InSc<sub>2</sub>Cl<sub>3</sub>F<sub>4</sub> [Immm, no. 71] | r2SCAN+rVV10 | net moment per formula unit 0.00 μB
CrAlLi<sub>6</sub>O<sub>4</sub>F<sub>4</sub> [P2/c, no. 13] | r2SCAN+U | net magnetic moment 0.00 μB/formula unit
Ga<sub>2</sub>CaGe<sub>2</sub>As<sub>2</sub> [R-3m, no. 166] | r2SCAN+rVV10 | net magnetic moment 0.00 μB/formula unit
PbCr3O4F6 [Fm-3m] | r²SCAN (remark: another spin order may be lower) | magnetic moment per formula unit 6.01 μB